{"compound": "Ru2PtGa3", "space_group": "Cmmm", "method": "r2SCAN meta-GGA", "resistivity times mean free path along worst axis [×10⁻¹⁶ Ω m²]": 20.8}